Al<sub>4</sub>PAs<sub>3</sub> (#38) by rSCAN -> unit cell volume 356.1 Å³, number of formula units Z 2
intermetallic LiSc<sub>3</sub>Al<sub>2</sub> (#227) by DFT (r2SCAN) -> unit cell volume 1915 Å³, number of atoms in the cell 96
zirconium palladium germanide (Zr<sub>2</sub>PdGe) (#11) by r2SCAN+rVV10 -> unit cell volume (Z = 2) 152.5 Å³, volume per atom 19.06 Å³
molybdenum niobium telluride (MoNbTe<sub>4</sub>) (#187) by DFT (LDA) -> unit cell volume (Z = 1) 146.4 Å³
Cd<sub>2</sub>SSe (#160) by DFT (r2SCAN) -> unit cell volume (hexagonal axes) 325.7 Å³, number of formula units Z 3, volume per atom 27.14 Å³
Mn (elemental manganese) (#69) by MACE-MPA-0 (machine-learned potential) (remark: doubtful) -> unit cell volume 43.96 Å³, number of atoms in the cell 4
PtGaAgZn (P4mm) by rSCAN -> unit cell volume (Z = 1) 63.45 Å³
cubic zirconium(IV) oxide by DFT-PBE -> unit cell volume 134.3 Å³, number of atoms in the cell 12
GaCrSe2 (R-3m) by DFT-PBE -> unit cell volume (hexagonal axes, 12 atoms) 251.9 Å³, volume per atom 20.99 Å³
MoP<sub>2</sub> (molybdenum diphosphide) (#187) by TM -> unit cell volume 48.05 Å³, number of atoms in the cell 3, volume per atom 16.02 Å³
Bi<sub>3</sub>Sb<sub>3</sub>Se<sub>4</sub>S<sub>2</sub>Te<sub>3</sub> (#1) by rev-vdW-DF2 -> unit cell volume (15 atoms) 439.3 Å³, volume per atom 29.29 Å³
RbAlMo2O8 (P-3m1) by DFT (r2SCAN) -> unit cell volume 200.4 Å³, number of atoms in the cell 12
Zn<sub>3</sub>AuPtIrZr<sub>3</sub> (#174) by DFT (r2SCAN) -> unit cell volume 157.3 Å³, number of atoms in the cell 9
cadmium mercury telluride (CdHgTe<sub>2</sub>) (#160) by hybrid DFT (HSE06) -> unit cell volume (hexagonal axes) 848.1 Å³, number of formula units Z 6
intermetallic Sc<sub>3</sub>CoIn<sub>2</sub> (#123) by DFT-PBEsol -> unit cell volume 115.9 Å³, number of formula units Z 1, volume per atom 19.32 Å³
tin germanide (SnGe<sub>3</sub>) (#25) by r2SCAN+D3(BJ)-ATM -> unit cell volume 203.7 Å³, number of formula units Z 2
Ti<sub>2</sub>La<sub>3</sub>N<sub>3</sub>O<sub>4</sub> (#119) by DFT-PBEsol -> unit cell volume (Z = 2) 312.3 Å³, volume per atom 13.01 Å³
lutetium gallium tungsten oxide (LuGaWO<sub>6</sub>) (#149) by hybrid DFT (HSE06) -> unit cell volume (Z = 1) 106.7 Å³, volume per atom 11.86 Å³
zirconium titanium sulfide (ZrTiS<sub>4</sub>) (#82) by DFT-PBEsol -> unit cell volume 314.4 Å³, number of atoms in the cell 12, volume per atom 26.20 Å³
magnesium beryllium boride (MgBe<sub>2</sub>B<sub>2</sub>) (#164) by r2SCAN+rVV10 -> unit cell volume (Z = 1) 52.50 Å³
samarium hafnium oxide (Sm<sub>2</sub>Hf<sub>2</sub>O<sub>7</sub>) (#227) by DFT (r2SCAN) -> unit cell volume 1185 Å³, number of formula units Z 8
Ba3SnS5 (I4/mcm) by r2SCAN+rVV10 -> unit cell volume 1017 Å³, number of formula units Z 4
KSnSe3 (P-1) by r2SCAN+rVV10 -> unit cell volume (10 atoms) 305.5 Å³
ScInHfSe4 (P21/m) by r2SCAN+rVV10 -> unit cell volume (Z = 2) 358.8 Å³
La2RuNi3Si4 (P4mm) by DFT-PBE -> unit cell volume 166.2 Å³, number of formula units Z 1
hafnium tin sulfide (HfSnS<sub>4</sub>) (#65) by DFT-PBE -> unit cell volume 281.4 Å³, number of formula units Z 2
Ra<sub>3</sub>As<sub>2</sub>O<sub>8</sub> (#147) by DFT (r2SCAN) -> unit cell volume 293.0 Å³, number of atoms in the cell 13
Ag2GaGeS4 (I-4) by DFT (r2SCAN) -> unit cell volume 361.3 Å³, number of atoms in the cell 16, volume per atom 22.58 Å³
titanium niobium cobalt silicide (TiNbCo<sub>2</sub>Si<sub>2</sub>) (#11) by DFT-PBEsol -> unit cell volume (12 atoms) 154.6 Å³, volume per atom 12.88 Å³
Cs2LiFeF6 (P-3m1) by r2SCAN+U -> unit cell volume (10 atoms) 172.3 Å³
CuLa<sub>2</sub>LiO<sub>2</sub>S<sub>2</sub> (#115) by DFT-PBEsol -> unit cell volume 131.8 Å³, number of formula units Z 1, volume per atom 16.47 Å³
nickel lead arsenide (Ni<sub>5</sub>PbAs) (#123) by SevenNet-0 (machine-learned potential) -> unit cell volume 94.58 Å³, number of formula units Z 1, volume per atom 13.51 Å³